Simulation summary

- P-6m2 ZrTe(10-10)/F-43m BeS(110): r2SCAN+rVV10 d_min (film–substrate) 3.61 angstrom, dipole-induced potential shift at the interface -0.02 eV
- I-43d Cu15Si4(100)/P6_3/mmc LiO(10-12): r2SCAN+rVV10 d_min (film–substrate) 1.63 angstrom, dipole-induced potential shift at the interface 0.92 eV
- Fm-3m YB12(111)/Fddd TiGe2(111): r2SCAN+rVV10 d_min (film–substrate) 2.00 angstrom
- P6_3/mmc C(0001)/Pm-3m SrTiO3(100): r2SCAN+rVV10 d_min (film–substrate) 3.09 angstrom, dipole-induced potential shift at the interface -0.425 eV
- P63/mmc VP(10-10) on Fm-3m PbS(110): r2SCAN+rVV10 d_min (film–substrate) 2.08 angstrom
- P-6m2 WN(0001)/P-3m1 BaMg2Bi2(0001): r2SCAN+rVV10 d_min (film–substrate) 2.87 angstrom, dipole-induced potential shift at the interface 2.20 eV
- Im-3m Na(110)/I4_1md NbP(001), fit 4: r2SCAN+rVV10 d_min (film–substrate) 3.25 angstrom
- P6_3/mcm Zr5Al3C(10-10)/P4/nmm SnO(001): r2SCAN+rVV10 d_min (film–substrate) 2.89 angstrom, dipole-induced potential shift at the interface 0.472 eV
- Fm-3m TbTe(100)/I-42d ZnSnAs2(100): r2SCAN+rVV10 d_min (film–substrate) 2.99 angstrom, dipole-induced potential shift at the interface -0.731 eV
- Fd-3m TiW(100) [bcc (100)]/Fd-3m Ge(100): r2SCAN+rVV10 d_min (film–substrate) 2.44 angstrom, dipole-induced potential shift at the interface -0.65 eV
- I4/mcm W5Si3(110)/I-42d SiO2(110), fit 2: r2SCAN+rVV10 d_min (film–substrate) 1.90 angstrom
- Cmcm ZrSi2(010)/P2_1/c NdSe2(100): r2SCAN+rVV10 d_min (film–substrate) 2.64 angstrom
- P-6m2 MoP(10-10) on Pm-3m Ca3BiN(100): r2SCAN+rVV10 d_min (film–substrate) 1.62 angstrom
- P-43m Cu3NbSe4(100) on F-43m VFeSb(100), fit 2: r2SCAN+rVV10 d_min (film–substrate) 2.35 angstrom
- P4/nmm ZrSiS(001)/R-3m Sb2Te3(0001): r2SCAN+rVV10 d_min (film–substrate) 3.53 angstrom, dipole-induced potential shift at the interface 0.27 eV
- P3_221 SiO2(01-11)/Fm-3m CdO(100): r2SCAN+rVV10 d_min (film–substrate) 1.64 angstrom
- I-43m Ca4Al6O13(100)/Fd-3m Si(100): r2SCAN+rVV10 d_min (film–substrate) 1.67 angstrom, dipole-induced potential shift at the interface -2.96 eV
- Fd-3m PrMg2(100)/P4/nmm AgLaOS(102): r2SCAN+rVV10 d_min (film–substrate) 1.99 angstrom, dipole-induced potential shift at the interface 0.51 eV
- Pm-3m FeCo(110) on Pnnm OsP2(010): r2SCAN+rVV10 d_min (film–substrate) 2.15 angstrom, dipole-induced potential shift at the interface -0.0363 eV
- Cmcm HfSi2(010)/I4/mmm Ba2SnO4(001): r2SCAN+rVV10 d_min (film–substrate) 1.63 angstrom, dipole-induced potential shift at the interface 3.25 eV
- P6_3/mmc C(0001)/Cmcm InPO4(112): r2SCAN+rVV10 d_min (film–substrate) 2.90 angstrom, dipole-induced potential shift at the interface -0.70 eV
- R32 Ni3Se2(10-11)/F-43m VFeSb(110): r2SCAN+rVV10 d_min (film–substrate) 2.32 angstrom, dipole-induced potential shift at the interface 0.49 eV
- I4_1/amd Mo2N(100)/Pm-3m TlCl(110): r2SCAN+rVV10 d_min (film–substrate) 2.53 angstrom
- Fm-3m Pt(110)/F-43m AlP(110): r2SCAN+rVV10 d_min (film–substrate) 2.20 angstrom, dipole-induced potential shift at the interface 0.628 eV